First-principles data

compound	symmetry	case	functional	remark	result
PdNiCo	#107	-	r2SCAN	-	NN Co–Ni separation 2.45 angstrom; shortest Pd–Pd distance 2.61 angstrom
CaGeF₆	#148	-	r2SCAN	-	root mean square atomic displacement (Ca, ∥ c, 298 K) 0.106 angstrom; rms vibrational amplitude of calcium in a direction perpendicular to c at 298 K 0.115 angstrom; root mean square atomic displacement (Ge, ∥ c, 298 K) 0.093 angstrom; rms vibrational amplitude of germanium in a direction perpendicular to c at 298 K 0.103 angstrom; root mean square atomic displacement (F, ∥ c, 298 K) 0.148 angstrom; rms vibrational amplitude of fluorine in a direction perpendicular to c at 298 K 0.147 angstrom
RuNdAsO	#129	-	r2SCAN	-	⟨V_Bader⟩(Nd) 17.6 Å³; ⟨V_Bader⟩(Ru) 18.1 Å³; ⟨V_Bader⟩(As) 21.2 Å³; ⟨V_Bader⟩(O) 13.3 Å³
In₂Sr₃P₄	#58	-	r2SCAN+rVV10	without LO-TO splitting	ω_max(Γ) 324 1/cm
C11b Pd₂Hf	-	-	r2SCAN	-	11 component of the elastic stiffness tensor in Voigt notation 199 GPa; 12 component of the elastic stiffness tensor in Voigt notation 185 GPa; 13 component of the elastic stiffness tensor in Voigt notation 129 GPa; 33 component of the elastic stiffness tensor in Voigt notation 259 GPa; 44 component of the elastic stiffness tensor in Voigt notation 65.7 GPa; 66 component of the elastic stiffness tensor in Voigt notation 101 GPa
C18H34CoN4O14	P-1	-	r2SCAN+rVV10	-	dE_g/dP -27.1 meV/GPa; theoretical bandgap volume deformation potential α_V 0.44 eV; theoretical a_V (lowest direct gap) 0.43 eV; bulk modulus of elasticity 16.2 GPa
Pt₉Pd₂Cr	#123	-	r2SCAN+SOC	-	orbital moment μ_L of Cr for spins parallel to the c axis 0.109 μ_B; orbital magnetic moment of chromium with spins along the a axis 0.139 μ_B
MgCaS₂	#166	-	r2SCAN	-	volume 20.2 Å³ per atom
RhPdF₆	#14	-	r2SCAN	-	AFM ordering temperature (T_N) 45 K; magnetic transition temperature from mean-field theory (MFT) 62 K; θ_CW 24 K; width of the magnon spectrum 56 meV; maximum magnon velocity 17 km s⁻¹; velocity of the slowest spin waves 5.6 km s⁻¹
Na(110)/C-terminated ζ-Fe2N-type W₂C(110) interface	-	-	r2SCAN+rVV10	-	work of separation 1.51 J/m²; adhesion energy W_ad (capped at twice the metal's surface energy) 0.53 J/m²; wetting angle θ 0 degrees; equilibrium interfacial distance d_0 1.75 angstrom
Cr₂CoBaO₈	#12	-	r2SCAN+U	-	density 3.86 g/cm^3
Pb₃Mg₃TeO₁₄P₂	#150	-	r2SCAN	-	conduction-band Fröhlich electron–phonon coupling constant 4.30; binding energy of the electron polaron 147 meV; electron effective mass including polaronic renormalisation 1.5 m₀; Fröhlich α (holes) 8.72; averaged LO-phonon energy E_LO 32 meV
YPt₂(111) deposited on rhombohedral InSe(0001)	-	-	r2SCAN+rVV10 with HSE06 band edges	this method failed a lab check: a barrier's change between two metals on one substrate	electron injection barrier 0.59 eV; hole injection barrier 0.53 eV
C7H19IN2	P21	-	r2SCAN+rVV10	-	electron band mass 2.00 m₀
Ti6Si2B	P-62m	-	r2SCAN	-	electron–phonon coupling constant λ 0.20; percentage of the electron-phonon coupling constant λ from the three lowest branches 22 %; superconducting transition temperature 0.00 K; anisotropic superconducting transition temperature 0.00 K; electronic specific heat coefficient γ including electron-phonon enhancement 12 mJ/(K² mol of formula units); D(E_F) including both spins 0.49 per eV per atom
C₁₀H₁₁NOS	#2	-	r2SCAN+rVV10 shifted to the HSE06 gap	-	n(0) 1.77; electronic dielectric constant 3.15; refractive index at 589 nm 1.81; long-wavelength Δn 0.304; birefringence at 589 nm 0.336; Abbe value 32
Ba8ZnSn2	C2/m	-	r2SCAN	-	unsigned on-site spin magnetic moment (Zn, w/ SOC) 0.27 μ_B
W₂AmRbO₈	#15	-	r2SCAN	-	formation energy -2.63 eV atom⁻¹
Al₄CdP₄Te	#160	-2% [11-20] uniaxial strain	SevenNet-0 (machine-learned potential)	-	lowest ω_opt(Γ) (< 0 if imaginary) 27.39 1/cm
VMn₃O₆	#36	-	r2SCAN+U	-	AFM ordering temperature (T_N) 24 K; magnetic transition temperature from mean-field theory (MFT) 70 K; θ_CW -95 K; width of the magnon spectrum 8.9 meV; maximum magnon velocity 1.4 km s⁻¹; velocity of the slowest spin waves 0.85 km s⁻¹
AlCuY	#62	-	r2SCAN	-	⟨V_Bader⟩(Y) 16.3 Å³; ⟨V_Bader⟩(Cu) 24.4 Å³; ⟨V_Bader⟩(Al) 16.9 Å³
PtYSi	#62	-	r2SCAN	-	compression modulus 140 GPa
AlP(110) covered by Ge(110)	-	-	r2SCAN+rVV10 with dielectric-dependent hybrid r2SCAN band edges	-	VBM of Ge relative to AlP 2.01 eV
GeIrO₄	#65	-	r2SCAN	-	44 component of the elastic stiffness tensor in Voigt notation 81.0 GPa; 55 component of the elastic stiffness tensor in Voigt notation 154 GPa; 66 component of the elastic stiffness tensor in Voigt notation 43.9 GPa
TiSc₂Cs₂Se₆	#12	-	r2SCAN+rVV10	-	electron band mass 1.50 m₀
RuTl₃Na₃O₈	#12	-	r2SCAN	-	magnetic moment per atom 0.13 μ_B/atom
Cs2BeSe2	Cmmm	-	r2SCAN+rVV10	-	Cs root mean square displacement (1D RMSD) at 0 K 0.054 angstrom; Be root mean square displacement (1D RMSD) at 0 K 0.080 angstrom; Se root mean square displacement (1D RMSD) at 0 K 0.059 angstrom
TiSc₄N₅	#87	-	PBEsol	-	magnetic moment per atom 0.00 μ_B/atom
ScYLaTe₃	#11	-	r2SCAN+rVV10	-	NN Sc–Te separation 2.89 angstrom; NN Y–Te separation 3.07 angstrom; NN La–Te separation 3.26 angstrom
Si₃Se₄	#55	+1.6% [010] uniaxial strain	LDA	doubtful: it relaxed to a cell whose proportions differ from the given one's by over 8%	lowest ω_opt(Γ) (< 0 if imaginary) 44.74 1/cm
AlCu₂YSr₂O₇	#46	300 K	r2SCAN	-	cutoff frequency for 50% of the phonon heat transport in 100 nm grains 88 1/cm; cutoff frequency for 90% of the phonon heat transport in 100 nm grains 504 1/cm
Mg2Pd3Cu	P-3m1	-	r2SCAN	-	interband ε_2 at 3 eV 8.4; interband ε_2 at 5 eV 5.1